1. orthorhombic YMg14Sn intermetallic (Amm2): r2SCAN average volume of yttrium atoms by Bader partitioning 21.9 Å³, average volume of magnesium atoms by Bader partitioning 19.9 Å³, average volume of tin atoms by Bader partitioning 50.5 Å³